Simulation summary

formula & symmetry & theory & result \\
\hline
Sn2Pt2S7Se & P3m1 & PBE+D3(BJ) & cell volume V 244.4 Å³; number of formula units Z 1 \\
PbB2HfS6 & R-3 & PBEsol & cell volume V (hexagonal axes, Z = 3) 641.5 Å³; volume per atom 21.38 Å³ \\
Cs2RbMg3H9 & R-3m & LDA & cell volume V (hexagonal axes) 669.1 Å³; number of atoms in the cell 45 \\
L12 PtAu3 & - & PBEsol & cell volume V (Z = 1) 65.88 Å³ \\
ordered Hg0.5Cd0.5I2 & P-4m2 & r²SCAN & cell volume V 259.1 Å³; number of atoms in the cell 6; volume per atom 43.19 Å³ \\
Cu2V3S6Te & P-62m & r²SCAN & cell volume V (12 atoms) 200.1 Å³ \\
InAl3AsPSb2 & Cm & SevenNet-l3i5 (machine-learned potential) & cell volume V (16 atoms) 440.5 Å³; volume per atom 27.53 Å³ \\
LaAlSc2O6 & P4/mmm & SevenNet-0 (machine-learned potential) & cell volume V 135.4 Å³; number of formula units Z 1 \\